DFT results

PBEsol predicts that PtRhTi (Imm2) has a computed band gap of 0.0 eV. HSE06 gives ZnZr₃Hf₂ (P4/mmm) a computed band gap of 0.0 eV.